Simulation summary

* ScNb₀.₅Ta₀.₅O₄ (space group P2/c), random solid solution: HSE06 calculated band gap E_g 5.30 eV